DFT results

formula & space group & method & remark & result \\
\hline
Ag1 Ru2 Ta1 & Fm-3m & DFT-PBE & - & conventional cell volume (16 atoms) 250.6 Å³ \\
Ga2 Ti1 V5 & R3m & DFT-r2SCAN & - & volume of the conventional unit cell (hexagonal axes, Z = 3) 344.6 Å³; volume per atom 14.36 Å³ \\
Al1 B5 N3 Sb3 & C2 & PET-OMat-S+D3(BJ) (machine-learned potential) & - & unit cell volume (Z = 2) 438.2 Å³ \\
UNi4C2 & P21/c & DFT-r2SCAN & - & unit cell volume (28 atoms) 296.0 Å³ \\
NaBCl4 & Cmcm & PET-MAD-S 1.6 (machine-learned potential) & - & conventional cell volume 574.1 Å³; number of atoms in the cell 24 \\
C4 Mo1 Nb3 & R-3m & DFT-HSE06 & - & unit-cell volume (hexagonal axes) 259.0 Å³; number of atoms in the cell 24 \\
S1 Sc3 Te1 & P2$_1$/m & DFT-r2SCAN & - & cell volume V (10 atoms) 212.0 Å³ \\
SrCaIn2Al2Te8 & P422 & DFT-r2SCAN & - & cell volume 487.9 Å³; number of formula units Z 1 \\
Ag3 Cu2 La1 & P6/mmm & r²SCAN+rVV10 & - & cell volume V (Z = 1) 112.0 Å³; volume per atom 18.67 Å³ \\
GaB2As2Sb & Imm2 & DFT-PBEsol & - & unit cell volume (12 atoms) 209.4 Å³; volume per atom 17.45 Å³ \\
Ba2ZrPbO6 & P4/mmm & WC & - & volume of the unit cell 153.3 Å³; number of atoms in the cell 10 \\
K3BiPu2Se6 & C2/m & r²SCAN+rVV10 & - & unit cell volume (24 atoms) 720.7 Å³ \\
Sc5Se4S & I4/m & DFT-PBEsol & - & unit cell volume 383.2 Å³; number of formula units Z 2 \\
Co4 Sb3 Sc8 Sn1 & Cm & DFT-PBEsol & - & cell volume V 592.3 Å³; number of formula units Z 2 \\
Fe2 Pd3 & Cmcm & DFT-r2SCAN & - & unit cell volume (Z = 4) 283.4 Å³ \\
F2 Mn1 & I4/mmm & HISS & - & cell volume 69.17 Å³; number of formula units Z 2; volume per atom 11.53 Å³ \\
B4N2AsP & P1 & GFN1-xTB (tight binding) & - & cell volume 81.68 Å³; number of formula units Z 1; volume per atom 10.21 Å³ \\
Na2 Rb1 S3 & Amm2 & DFT-PBE & - & unit-cell volume (24 atoms) 664.4 Å³ \\
InGaAl2N4 & P3m1 & DFT-PBEsol & - & unit cell volume 95.08 Å³; number of formula units Z 1 \\
CsKSSe & P3m1 & SevenNet-0 (machine-learned potential) & - & cell volume 152.6 Å³; number of atoms in the cell 4; volume per atom 38.15 Å³ \\
LaNi2Cu9 & I41/amd & DFT-r2SCAN & - & unit cell volume (48 atoms) 641.3 Å³ \\
YFe4P12 & Im-3 & DFT-r2SCAN & - & conventional cell volume 466.8 Å³; number of atoms in the cell 34 \\
fluorite-type AuGa$_2$ & - & PW91 & - & volume of the conventional unit cell (12 atoms) 244.5 Å³ \\
VTe4 & P4/nbm & r²SCAN+D3(BJ) & - & unit cell volume 281.5 Å³; number of formula units Z 2 \\
Cu2 La1 P2 Rb1 & P-3m1 & DFT-r2SCAN & - & unit cell volume (Z = 1) 134.6 Å³ \\
Au1 In1 Ti2 & Pmmn & DFT-r2SCAN & - & unit cell volume 144.1 Å³; number of formula units Z 2 \\
Al & I41/amd & DFT (LDA) & - & unit cell volume (4 atoms) 73.66 Å³; volume per atom 18.41 Å³ \\
Be1 Cd1 S3 Zn1 & P3m1 & DFT-PBE & - & unit-cell volume 120.1 Å³; number of formula units Z 1 \\
K2 O6 Ru1 Ta1 & Fm-3m & DFT-r2SCAN & not the ground state; doubtful: the cells may be in different spin or electronic states, so their differences needn't come from the stated change & cell volume 491.1 Å³; number of formula units Z 4 \\
chalcopyrite AgAlSe$_2$ & - & DFT-PBE & - & unit cell volume 404.4 Å³; number of formula units Z 4; volume per atom 25.28 Å³ \\
TaFeCo4 & F-43m & DFT-r2SCAN & doubtful & unit cell volume (24 atoms) 290.2 Å³ \\
Nb3Mo2CrC5N & Cm & DFT-HSE06 & not the ground state; doubtful: the cell isn't fully relaxed & unit cell volume 257.0 Å³; number of atoms in the cell 24 \\